First-principles data

With MACE-MPA-0 (machine-learned potential), we obtain for orthorhombic Co1 Ti4 in Ibam a unit-cell volume of 308.8 Å³, a number of atoms in the cell of 20 and a volume per atom of 15.44 Å³.

Calculations on Mg4RhNi in I422 with LDA yield a unit-cell volume of 203.2 Å³ and a number of atoms in the cell of 12.

With r2SCAN, we obtain for orthorhombic Ta1 V2 in Cmmm a unit-cell volume (12 atoms) of 179.9 Å³.

Calculations on trigonal Pb1 S6 Sn2 in P-31m with r2SCAN+rVV10 yield a unit-cell volume (Z = 1) of 212.0 Å³.

With vdW-DF2, we obtain for cubic Pd1 Pt1 Sc1 Y1 in F-43m a unit-cell volume of 339.4 Å³ and a number of atoms in the cell of 16.

Calculations on tetragonal Al1 Co4 Ge1 Ti2 in P4/mmm with MACE-MPA-0 (machine-learned potential) yield a unit-cell volume (8 atoms) of 98.56 Å³.

Calculations on CSi7 in P3m1 with PET-OMat-S (machine-learned potential) yield a unit-cell volume (8 atoms) of 142.5 Å³.

With r2SCAN, we obtain for monoclinic Cu1 Fe1 O4 Sr2 in C2/m a unit-cell volume (Z = 4) of 481.6 Å³.

Calculations on Ti36SnSi17N18 in P-6m2 with PBEsol yield a unit-cell volume (Z = 1) of 872.6 Å³ and a volume per atom of 12.12 Å³.

With r2SCAN, we obtain for rhombohedral Al7 Be1 Cs1 Mg1 O18 V2 in R3m a unit-cell volume (hexagonal axes) of 1042 Å³ and a number of formula units Z of 3.

Calculations on hexagonal Ge1 Si1 in P6_3/mmc with PBEsol yield a unit-cell volume of 70.33 Å³, a number of formula units Z of 2 and a volume per atom of 17.58 Å³.

Calculations on cubic Ag1 La1 Y1 Zn1 in F-43m with MS2 yield a unit-cell volume (16 atoms) of 398.1 Å³ and a volume per atom of 24.88 Å³.